Q: What does AMSET without the carriers' screening of phonons (r2SCAN's bands fitted to HSE06's, with spin-orbit coupling) give for zirconium diselenide (P-3m1, trigonal) (temperature: 600, bands: hse06, carriers: electrons, doping: 19)?
A: The AMSET-calculated electron mobility μ_e at 600 K is 17 cm2/V·s, the AMSET-calculated n-type mobility at 600 K along the axis with the second-highest mobility is 22 cm2/V·s, the ratio of POP to total scattering rate for electrons in the pristine crystal at T = 600 K is 96 %, the inverse electron lifetime due to polar phonons in the impurity-free crystal at 600 K is 197.8 per ps, the AMSET carrier mobility at an n-type doping level of 10¹⁹ cm⁻³ and T = 600 K is 16 cm2/V·s and the electrical conductivity at an electron concentration of 10¹⁹ cm⁻³ and 600 K (AMSET) is 26 S/cm.